First-principles data

Q: What does r²SCAN give for Ba$_{10}$Ag$_{9}$Te$_{15}$ (space group Cm, monoclinic)?
A: The total spin moment per formula unit is 0.00 μB.